Computed values

[r2SCAN + spin-orbit coupling] LaMnNiSi2 (I-4m2): orbital moment μL of Ni for spins parallel to the c axis = 0.021 μ_B, orbital contribution to the Ni magnetic moment with spins oriented along the a axis = 0.022 μ_B